First-principles data

[DFT-r2SCAN] Sr2MgPd4Sn3 (P-4m2): volume-normalised absorption cross-section of a small spherical particle in water over 400–700 nm = 34 μm²/μm³, volume-normalised absorption cross-section of a small spherical particle in water over 700–1350 nm = 5.8 μm²/μm³
[DFT-r2SCAN] La3Ag2Al9 (Immm): volume-normalised absorption cross-section of a small spherical particle in water over 400–700 nm = 13 μm²/μm³, volume-normalised absorption cross-section of a small spherical particle in water over 700–1350 nm = 4.1 μm²/μm³
[DFT-r2SCAN] Sc4MgRu2Ga (R-3m): volume-normalised absorption cross-section of a small spherical particle in water over 400–700 nm = 13 μm²/μm³, volume-normalised absorption cross-section of a small spherical particle in water over 700–1350 nm = 7.1 μm²/μm³
[DFT-r2SCAN] U3Si (triuranium silicide) (Pm-3m): volume-normalised absorption cross-section of a small spherical particle in water over 400–700 nm = 10 μm²/μm³, volume-normalised absorption cross-section of a small spherical particle in water over 700–1350 nm = 2.4 μm²/μm³
[DFT-r2SCAN] La2MgIr4Si3 (P-4m2): volume-normalised absorption cross-section of a small spherical particle in water over 400–700 nm = 14 μm²/μm³, volume-normalised absorption cross-section of a small spherical particle in water over 700–1350 nm = 5.5 μm²/μm³
[DFT-r2SCAN] ZrFe4Ga (F-43m): volume-normalised absorption cross-section of a small spherical particle in water over 400–700 nm = 14 μm²/μm³, volume-normalised absorption cross-section of a small spherical particle in water over 700–1350 nm = 4.9 μm²/μm³
[DFT-r2SCAN] EuPt2H6 (P4/mmm): volume-normalised absorption cross-section of a small spherical particle in water over 400–700 nm = 49 μm²/μm³, volume-normalised absorption cross-section of a small spherical particle in water over 700–1350 nm = 2.2 μm²/μm³
[DFT-r2SCAN] Sc5Ir6Zn (Immm): volume-normalised absorption cross-section of a small spherical particle in water over 400–700 nm = 21 μm²/μm³, volume-normalised absorption cross-section of a small spherical particle in water over 700–1350 nm = 4.4 μm²/μm³
[DFT-r2SCAN] YbHgPb (P63/mmc): volume-normalised absorption cross-section of a small spherical particle in water over 400–700 nm = 17 μm²/μm³, volume-normalised absorption cross-section of a small spherical particle in water over 700–1350 nm = 4.5 μm²/μm³
[DFT-r2SCAN] Ti6Au2ON (Fm-3m): volume-normalised absorption cross-section of a small spherical particle in water over 400–700 nm = 16 μm²/μm³, volume-normalised absorption cross-section of a small spherical particle in water over 700–1350 nm = 4.7 μm²/μm³
[DFT-r2SCAN] La2Zn2Al (Cmmm): volume-normalised absorption cross-section of a small spherical particle in water over 400–700 nm = 19 μm²/μm³, volume-normalised absorption cross-section of a small spherical particle in water over 700–1350 nm = 5.2 μm²/μm³
[DFT-r2SCAN] Hf3In5 (Cmmm): volume-normalised absorption cross-section of a small spherical particle in water over 400–700 nm = 12 μm²/μm³, volume-normalised absorption cross-section of a small spherical particle in water over 700–1350 nm = 4.6 μm²/μm³
[DFT-r2SCAN] Ca3NiIn3Ge2 (P-62m): volume-normalised absorption cross-section of a small spherical particle in water over 400–700 nm = 16 μm²/μm³, volume-normalised absorption cross-section of a small spherical particle in water over 700–1350 nm = 4.2 μm²/μm³
[DFT-r2SCAN] Cu5Zn (Cmmm): volume-normalised absorption cross-section of a small spherical particle in water over 400–700 nm = 29 μm²/μm³, volume-normalised absorption cross-section of a small spherical particle in water over 700–1350 nm = 0.68 μm²/μm³
[DFT-r2SCAN] BaNiIrCu (R3m): volume-normalised absorption cross-section of a small spherical particle in water over 400–700 nm = 13 μm²/μm³, volume-normalised absorption cross-section of a small spherical particle in water over 700–1350 nm = 4.8 μm²/μm³
[DFT-r2SCAN] CaYNi2Si4 (Amm2): volume-normalised absorption cross-section of a small spherical particle in water over 400–700 nm = 16 μm²/μm³, volume-normalised absorption cross-section of a small spherical particle in water over 700–1350 nm = 9.6 μm²/μm³
[DFT-r2SCAN] Hf3RuAl3Si2 (P-62m): volume-normalised absorption cross-section of a small spherical particle in water over 400–700 nm = 10 μm²/μm³, volume-normalised absorption cross-section of a small spherical particle in water over 700–1350 nm = 4.6 μm²/μm³
[DFT-r2SCAN] YSc2MgN (P4/mmm): volume-normalised absorption cross-section of a small spherical particle in water over 400–700 nm = 18 μm²/μm³, volume-normalised absorption cross-section of a small spherical particle in water over 700–1350 nm = 6.1 μm²/μm³
[r²SCAN+rVV10] Sr4Zn3Sb8 (I-42m): volume-normalised absorption cross-section of a small spherical particle in water over 400–700 nm = 18 μm²/μm³, volume-normalised absorption cross-section of a small spherical particle in water over 700–1350 nm = 5.7 μm²/μm³
[DFT-r2SCAN] antiperovskite Y3SnC: volume-normalised absorption cross-section of a small spherical particle in water over 400–700 nm = 15 μm²/μm³, volume-normalised absorption cross-section of a small spherical particle in water over 700–1350 nm = 4.7 μm²/μm³
[DFT-r2SCAN] PtCu5Au2 (I4/mmm): volume-normalised absorption cross-section of a small spherical particle in water over 400–700 nm = 22 μm²/μm³, volume-normalised absorption cross-section of a small spherical particle in water over 700–1350 nm = 3.9 μm²/μm³
[DFT-r2SCAN] Ca2Cu3Si (P63/mmc): volume-normalised absorption cross-section of a small spherical particle in water over 400–700 nm = 18 μm²/μm³, volume-normalised absorption cross-section of a small spherical particle in water over 700–1350 nm = 5.7 μm²/μm³
[DFT-r2SCAN] La2Pt3CuGe4 (P-4m2): volume-normalised absorption cross-section of a small spherical particle in water over 400–700 nm = 20 μm²/μm³, volume-normalised absorption cross-section of a small spherical particle in water over 700–1350 nm = 7.2 μm²/μm³
[DFT-r2SCAN] CaPd6Au5 (Immm): volume-normalised absorption cross-section of a small spherical particle in water over 400–700 nm = 19 μm²/μm³, volume-normalised absorption cross-section of a small spherical particle in water over 700–1350 nm = 5.8 μm²/μm³
[DFT-r2SCAN] YAu4Zn6 (P-6m2): volume-normalised absorption cross-section of a small spherical particle in water over 400–700 nm = 17 μm²/μm³, volume-normalised absorption cross-section of a small spherical particle in water over 700–1350 nm = 2.9 μm²/μm³
[r²SCAN+rVV10] Pt2RhSe6 (C2/m): volume-normalised absorption cross-section of a small spherical particle in water over 400–700 nm = 12 μm²/μm³, volume-normalised absorption cross-section of a small spherical particle in water over 700–1350 nm = 5.1 μm²/μm³
[DFT-r2SCAN] Y4RhGa12 (Im-3m): volume-normalised absorption cross-section of a small spherical particle in water over 400–700 nm = 12 μm²/μm³, volume-normalised absorption cross-section of a small spherical particle in water over 700–1350 nm = 4.0 μm²/μm³
[DFT-r2SCAN] V3CP (Cmcm): volume-normalised absorption cross-section of a small spherical particle in water over 400–700 nm = 15 μm²/μm³, volume-normalised absorption cross-section of a small spherical particle in water over 700–1350 nm = 4.4 μm²/μm³
[r²SCAN+rVV10] 1T-TiTe2 (P-3m1): volume-normalised absorption cross-section of a small spherical particle in water over 400–700 nm = 15 μm²/μm³, volume-normalised absorption cross-section of a small spherical particle in water over 700–1350 nm = 6.5 μm²/μm³
[DFT-r2SCAN] Sc3Rh2Al9 (Immm): volume-normalised absorption cross-section of a small spherical particle in water over 400–700 nm = 14 μm²/μm³, volume-normalised absorption cross-section of a small spherical particle in water over 700–1350 nm = 4.1 μm²/μm³
[DFT-r2SCAN] Y4Pd3Sn (Pmm2): volume-normalised absorption cross-section of a small spherical particle in water over 400–700 nm = 22 μm²/μm³, volume-normalised absorption cross-section of a small spherical particle in water over 700–1350 nm = 6.3 μm²/μm³
[r²SCAN+rVV10] Y8GeAs3Te3 (R-3m): volume-normalised absorption cross-section of a small spherical particle in water over 400–700 nm = 12 μm²/μm³, volume-normalised absorption cross-section of a small spherical particle in water over 700–1350 nm = 13 μm²/μm³